Simulation summary

At the HSE06+D3 level, TeAsBr (space group P21/m) shows a shortest distance from Te to another atom of 2.695 Å.